- AlGaSb₂ (P4̄m2), p-type carriers: PBEsol on HSE06 bands+SOC density of states mass of all valleys at 300 K 0.47 m_e, effective density of states at 300 K 0.81 ×10¹⁹ per cm³, modelled Seebeck coefficient at 1e18 per cm3 at 300 K 370 μV/K, modelled highest power factor at 300 K 33 μW/(cm K²), electronic permittivity 12.1, static permittivity 13.4